compound & space group & system & theory & remark & E_surf [J m⁻²] \\
\hline
Ta2Pt4Ni3 & C2/m & (0 0 1) surface plane, 7.5 Å film & SG4 & doubtful: it includes the strain energy of another functional's geometry & 2.75 \\
Rb2LiRuH6 & P-3m1 & (21-30) surface & r²SCAN & - & 0.31 \\